Simulation summary

Compound  Space group  Case  Method  Substitution energy [eV]
InCuPtMg  #216  Co incorporated on the Cu sublattice (CoCu), substituted fraction x = 1/8  DFT-HSE06  -0.18